DFT results

crystal	space group	method	remark	result
LuTl2LiBr6	P2_1/c, No. 14	r2SCAN+rVV10	-	mean Bader effective charge QB of Li 0.92 e; mean Bader effective charge QB of Tl 0.72 e; mean Bader effective charge QB of Lu 2.04 e; mean Bader effective charge QB of Br -0.73 e
AlAg2Mg2	Immm, No. 71	r²SCAN	-	reflectance (λ = 450 nm) 72 %; reflectance (λ = 550 nm) 61 %; reflectance (λ = 633 nm) 60 %; reflectance (λ = 650 nm) 61 %
YSF	Pnma	r²SCAN	-	average on-site harmonic force constant for yttrium 171 N/m; average on-site harmonic force constant for sulfur 111 N/m; average on-site harmonic force constant for fluorine 109 N/m
Ba2HFI2	P-4m2, No. 115	GGA-PBEsol	-	volume per atom 27.5 Å3/atom
Eu5Si3H	I422, No. 97	r²SCAN	-	K0 43 GPa
GaAs	P6_3/mmc, No. 194	HSE	doubtful	mean magnitude of the group velocity on the Fermi surface 9.757 10⁵ m/s
C13H12O2S2	P-1	r2SCAN+rVV10	-	energy above hull (E_hull) 237 meV/atom; cohesive energy Ec 4.90 eV per atom; density 1.50 g/cm3
Mo4BP3	P6_3/mmc, No. 194	GGA-PBEsol	-	K0 242 GPa